Computed values

monoclinic Na3NdEr2Se6 (C2/m, monoclinic) | r2SCAN+rVV10 | energy offset between the first and second valence bands 0.00 eV
monoclinic NaGeTaO5 (C2/c, monoclinic) | DFT (r2SCAN) | energy offset between the first and second valence bands 0.01 eV
tetragonal K2BaSiTe4 (I-42m, tetragonal) | r2SCAN+rVV10 | energy offset between the first and second valence bands 0.19 eV
tetragonal Ca3MgSe4 (P4/mmm, tetragonal) | r2SCAN+rVV10 | energy offset between the first and second valence bands 0.00 eV